Calculated properties

We ran r2SCAN with HSE06 band edges on a Cl-for-O substitution in rhombohedral LAO (under the most favorable growth conditions for the defect) (remark: further charges may be stable) and found that its defect formation energy at mid-gap is 2.34 eV.
When Cs5P5Se12 (P-4) is calculated with r2SCAN+rVV10, the calculated bandgap is 1.72 eV. In experiments on it, the optical gap is 2.17 eV (approximate, absorption edge).
When tetragonal GdInAl2 (P4/mmm) is calculated with HSE, the net magnetic moment μ is 1.78 Bohr magnetons per atom.
When triclinic C9H18F3O3STe2 (P-1) is calculated with r2SCAN+rVV10, the 2p orbital population per C atom (occupied states) is 2.9, the barycentre of the filled part of the C 2p band referenced to the valence band edge E_v is -4.78 eV, the 1s orbital population per H atom (occupied states) is 0.7, the barycentre of the filled part of the H 1s band referenced to the valence band edge E_v is -4.82 eV, the 2p orbital population per O atom (occupied states) is 4.8 and the barycentre of the filled part of the O 2p band referenced to the valence band edge E_v is -3.78 eV.
When Sc3P2Se (P-3m1) is calculated with r²SCAN, the interband ε_2 at 3 eV is 9.5 and the interband ε_2 at 5 eV is 8.7.
We ran r²SCAN on tetragonal ScHf2Ir3 (P4/mmm) and found that its principal EFG component V_zz at the Sc site is -0.88 ×10²¹ V/m², its Sc-site field-gradient asymmetry parameter is 0.00, its unsigned quadrupole coupling constant (QCC) of Sc is 4.67 MHz, its highest Sc NQR frequency is 1.00 MHz and its Hf-site field-gradient asymmetry parameter is 0.00.
When La2AgInS5 (Cmc21) is calculated with r²SCAN, the C44 is 22.1 GPa, the C55 is 27.1 GPa and the C66 is 26.8 GPa.
When Sc4ZnGeC2 (P-6m2) is calculated with r²SCAN, the principal EFG component V_zz at the Zn site is -3.92 ×10²¹ V/m², the Zn-site field-gradient asymmetry parameter is 0.00, the unsigned quadrupole coupling constant (QCC) of Zn is 11.6 MHz, the highest Zn NQR frequency is 3.47 MHz, the principal EFG component V_zz at the Ge site is -25.9 ×10²¹ V/m² and the Ge-site field-gradient asymmetry parameter is 0.00.